According to RPBE, the (210) surface plane of Heusler Co<sub>2</sub>MnGe has a RPBE adsorption energy of C of 0.66 eV. At the RPBE level, the (110) surface plane of PdGa<sub>5</sub> (No. 140) shows a RPBE adsorption energy of C of 3.72 eV, a CH<sub>3</sub> adsorption energy using the revised PBE functional of Hammer, Hansen and Nørskov of 0.69 eV and an E<sub>ads</sub>(C) − E<sub>ads</sub>(CH<sub>3</sub>) (RPBE) of 3.03 eV.